With r²SCAN+rVV10 with HSE06 band edges, we obtain for TlAsS<sub>2</sub> (001) (P2<sub>1</sub>/c) covered by WSi<sub>2</sub> (101) (I4/mmm) (remark: this method failed a lab check: a barrier's change between two metals on one substrate) an electron barrier height of 0.95 eV and a hole barrier height of 1.20 eV.
With r²SCAN+rVV10 with HSE06 band edges, we obtain for ZrSe<sub>3</sub> (001) (P2<sub>1</sub>/m) covered by TaNi<sub>2</sub> (110) (I4/mmm) (remark: this method failed a lab check: a barrier's change between two metals on one substrate) an electron barrier height of 0.08 eV and a hole barrier height of 0.87 eV.
With r²SCAN with HSE06 band edges, we obtain for the N-terminated diamond (110)/Hf<sub>2</sub>Pd interface (remark: this method failed its lab check) an electron barrier height of 2.66 eV and a hole barrier height of 2.63 eV.
Calculations on the InP (110)/ZrZn<sub>2</sub> interface with r²SCAN with HSE06 band edges (remark: this method failed its lab check) yield an electron barrier height of 0.17 eV and a hole barrier height of 1.17 eV.
Calculations on CaPtO<sub>3</sub> (110) (Cmcm) covered by Ti (10-11) (P6<sub>3</sub>/mmc) with r²SCAN+rVV10 with HSE06 band edges (remark: this method failed a lab check: a barrier's change between two metals on one substrate) yield an electron barrier height of 1.74 eV and a hole barrier height of 1.37 eV.
With r²SCAN+rVV10 with HSE06 band edges, we obtain for CaSe (100) (Fm-3m) covered by Ti<sub>9</sub>Se<sub>2</sub> (010) (Pbam) (remark: this method failed a lab check: a barrier's change between two metals on one substrate) an electron barrier height of 0.55 eV and a hole barrier height of 2.29 eV.
With r²SCAN+rVV10 with HSE06 band edges, we obtain for RuAl(110) on YAlO3(001) (orthorhombic perovskite structure) an electron barrier height of 3.50 eV.
Calculations on KMnF<sub>3</sub> (110) (Pm-3m) covered by Nb (110) (Im-3m) with r²SCAN+rVV10 with HSE06 band edges (remark: this method failed a lab check: a barrier's change between two metals on one substrate) yield an electron barrier height of 1.49 eV and a hole barrier height of 3.59 eV.
With r²SCAN with hybrid band edges, we obtain for an amorphous Er<sub>0.6</sub>Ga<sub>0.4</sub>O<sub>1.5</sub>/GaN stack (remark: a learned potential made the glass; this method failed a lab check: barrier for electrons; 4f levels left out) an electron barrier height of 1.067 eV.
Calculations on the CdZnTe<sub>2</sub> (001)/TiSi interface with r²SCAN with HSE06 band edges (remark: this method failed a lab check: a barrier's change between two contacts on one III–V crystal; this method failed a lab check: a barrier's change between two nitrides or other such compounds on Si or Ge) yield an electron barrier height of 0.806 eV and a hole barrier height of 0.671 eV.
Calculations on monolayer PtTe2 on Ru(11-20) with r²SCAN+rVV10 with HSE06 band edges (remark: the sheet didn't stay whole; this method failed a lab check: a barrier's change between two contacts, against spectra) yield an electron barrier height of 1.265 eV and a hole barrier height of -0.614 eV.
With r²SCAN+rVV10 with HSE06 band edges, we obtain for I4/mcm Zr2Ni(211) on R-3m KHoS2(0001) (remark: this method failed a lab check: a barrier's change between two metals on one substrate; 4f levels left out) an electron barrier height of 2.88 eV and a hole barrier height of 0.296 eV.
With r²SCAN with HSE06 band edges, we obtain for NbCr2 on 6H-SiC(0001) (remark: this method failed its lab check) an electron barrier height of 0.98 eV and a hole barrier height of 1.93 eV.
With r²SCAN with HSE06 band edges, we obtain for the H-terminated diamond (110)/TaAl<sub>3</sub> interface (remark: this method failed its lab check) an electron barrier height of 4.86 eV and a hole barrier height of 0.44 eV.
Calculations on Fd-3m TiW(110) [bcc (110)] on Fd-3m C(110) with r²SCAN+rVV10 with HSE06 band edges (remark: this method failed a lab check: a barrier's change between two metals on one substrate) yield an electron barrier height of 4.25 eV and a hole barrier height of 1.05 eV.
With r²SCAN with HSE06 band edges, we obtain for the 3C-SiC (110)/Ti<sub>3</sub>Au interface (remark: this method failed its lab check) an electron barrier height of 0.03 eV and a hole barrier height of 2.19 eV.
With r²SCAN+rVV10 with HSE06 band edges, we obtain for Ba<sub>2</sub>ZnO<sub>3</sub> (001) (C2/c) covered by SrRuO<sub>3</sub> (010) (Pnma) (remark: this method failed a lab check: a barrier's change between two metals on one substrate) an electron barrier height of 1.57 eV and a hole barrier height of 2.90 eV.
With r²SCAN+rVV10 with HSE06 band edges, we obtain for Fm-3m Ag(111) on I41/amd YPO4(110) (remark: this method failed a lab check: a barrier's change between two metals on one substrate) an electron barrier height of 3.27 eV and a hole barrier height of 4.60 eV.
Calculations on the AlGaN<sub>2</sub> (0001)/ScAl<sub>3</sub> interface with r²SCAN with HSE06 band edges (remark: this method failed its lab check) yield an electron barrier height of 1.09 eV and a hole barrier height of 3.09 eV.
Calculations on single-layer ZrS<sub>2</sub>/TiN (110) with r²SCAN+rVV10 with HSE06 band edges (remark: this method failed a lab check: a barrier's change between two contacts, against spectra) yield an electron barrier height of 0.316 eV and a hole barrier height of 1.67 eV.
With r²SCAN+rVV10 with HSE06 band edges, we obtain for SrMg<sub>2</sub>Sb<sub>2</sub> (0001) (P-3m1) covered by Cu (111) (Fm-3m), coincidence cell 2 (remark: this method failed a lab check: a barrier's change between two metals on one substrate) an electron barrier height of 0.376 eV and a hole barrier height of 0.919 eV.
Calculations on Sr<sub>2</sub>ZnN<sub>2</sub> (110) (I4/mmm) covered by Ti<sub>2</sub>AlC (0001) (P6<sub>3</sub>/mmc) with r²SCAN+rVV10 with HSE06 band edges (remark: this method failed a lab check: a barrier's change between two metals on one substrate) yield an electron barrier height of -0.12 eV and a hole barrier height of 1.74 eV.
With r²SCAN with HSE06 band edges, we obtain for the c-BN (110)/ScNi<sub>2</sub>Ga interface (remark: this method failed its lab check) an electron barrier height of 2.61 eV and a hole barrier height of 3.17 eV.
Calculations on GeTe (100) (Fm-3m) covered by HfH<sub>2</sub> (101) (I4/mmm) with r²SCAN+rVV10 with HSE06 band edges (remark: this method failed a lab check: a barrier's change between two metals on one substrate) yield an electron barrier height of 0.263 eV and a hole barrier height of 0.0181 eV.
Calculations on P4/mmm PdHg(110) on P21 Te2O5(001) with r²SCAN+rVV10 with HSE06 band edges (remark: this method failed a lab check: a barrier's change between two metals on one substrate) yield an electron barrier height of 0.25 eV and a hole barrier height of 3.08 eV.
With r²SCAN+rVV10 with HSE06 band edges, we obtain for monolayer HfSe2 on Ir(111) (remark: the sheet didn't stay whole; this method failed a lab check: a barrier's change between two contacts, against spectra) an electron barrier height of 0.552 eV and a hole barrier height of 0.584 eV.
With r²SCAN with HSE06 band edges, we obtain for the AlGaAs<sub>2</sub> (001)/NbCr<sub>2</sub> interface (remark: this method failed its lab check) an electron barrier height of 0.84 eV and a hole barrier height of 0.90 eV.
With r²SCAN with HSE06 band edges, we obtain for the CdSe (0001)/PdGa interface (remark: this method failed its lab check) an electron barrier height of -0.13 eV and a hole barrier height of 1.54 eV.
With r²SCAN with HSE06 band edges, we obtain for the O-terminated diamond (110)/TiAl<sub>2</sub> interface (remark: this method failed its lab check) an electron barrier height of 3.34 eV and a hole barrier height of 1.96 eV.
With r²SCAN+rVV10 with HSE06 band edges, we obtain for Ca<sub>3</sub>BN<sub>3</sub> (110) (P4/mmm) covered by MoSi<sub>2</sub> (101) (I4/mmm) (remark: this method failed a lab check: a barrier's change between two metals on one substrate) an electron barrier height of 0.43 eV and a hole barrier height of 0.86 eV.
With r²SCAN with HSE06 band edges, we obtain for the SiGe (110)/YSe interface (remark: this method failed its lab check) an electron barrier height of 0.81 eV and a hole barrier height of 0.22 eV.
Calculations on the β-Ga<sub>2</sub>O<sub>3</sub> (001)/BaGe<sub>6</sub> interface with r²SCAN with HSE06 band edges (remark: this method failed its lab check) yield an electron barrier height of -0.10 eV and a hole barrier height of 4.29 eV.